Calculated properties

Au2In2Se3S (C2) by r2SCAN and r2SCAN+rVV10 -> refractive index n for polarisation along θ = 80° from z, φ = 180° from x 2.781, index of refraction for b-polarized light 2.809, refractive index n for polarisation along θ = 10° from z, φ = 0° from x 2.876